Computed values

KGe₃As₃ (Pnma, No. 62) by r2SCAN+rVV10 => aa component of the lattice thermal conductivity tensor at 300 K (BTE with r2SCAN force constants) 1.26 W/(m K), lattice thermal conductivity along the b axis at 300 K (BTE, r2SCAN) 5.53 W/(m K), κL along c at 300 K (r2SCAN-BTE) 0.42 W/(m K), κ-weighted median phonon MFP (r2SCAN, BTE, 300 K) 21.6 nm, Tr(κL)/3 of the isotopically pure material at 300 K (BTE, r2SCAN functional) 2.49 W/(m K), 4-phonon to total scattering rate ratio for heat-carrying modes (phonon BTE, r2SCAN, 300 K) 10.0 %
Cs₂CeScSe₄ (P3̄m1, No. 164) by hybrid DFT (HSE06) => calculated bandgap 2.48 eV
antimonselite (Sb₂Se₃), +1% uniaxial strain along [001] by B3PW91 => calculated bandgap 1.99 eV; vs experimental value: unstrained Sb2Se3 (Pnma): band gap = 1.18 eV (298 K)
ordered Sn₀.₇₅Ge₀.₂₅O₂ (Immm, No. 71) by DFT (PBEsol) (remark: doubtful) => static dielectric constant 13.9
Cs₂LiScBr₆ (R3̄m, No. 166) by hybrid DFT (HSE06) => calculated bandgap 4.42 eV
Ta4C3 (R3m) by DFT (r2SCAN) => imaginary part of the interband dielectric function at 3 eV 14, imaginary part of the interband dielectric function at 5 eV 12
Rh2PdZn9 (P4/mmm) by DFT (r2SCAN) => mean Bader charge on rhodium atoms -0.68 e, mean Bader charge on palladium atoms -0.63 e, mean Bader charge on zinc atoms 0.22 e
C₂₄H₂₂Na₂O₁₂P₄ (P1̄, No. 2) by r2SCAN+rVV10 => mean Bader charge on sodium atoms 0.90 e, mean Bader charge on hydrogen atoms 0.23 e, mean Bader charge on carbon atoms -0.14 e, mean Bader charge on phosphorus atoms 3.69 e, mean Bader charge on oxygen atoms -1.51 e